- S4 Tl3 V1 (I-43m, #217): r2SCAN+rVV10 E_form -0.7 eV/atom
- Na1 S4 Te1 Ti3 (P2_1/m, #11): r²SCAN E_form -1.5 eV/atom
- rutile MoO2: r2SCAN+U+rVV10 E_form -2.1 eV/atom [experiment: formation enthalpy -130 kcal/mol (tetragonal, TiO2 type, 298 K)]
- As1 Ga2 H2 Sr1 (C2, #5), nonmagnetic calculation: r²SCAN E_form -0.4 eV/atom
- Ag1 Ca1 Sb1 (Pnma, #62): PBE E_form -0.7 eV/atom
- Mg1 Sb1 Tl1 (Pnma, #62): r2SCAN+rVV10 E_form -0.3 eV/atom
- ordered W0.5Mo0.5S2 (P-6m2, #187): r2SCAN+D4 E_form -0.9 eV/atom
- colquiriite-type LiCaVF6 (P-31c): r²SCAN E_form -3.6 eV/atom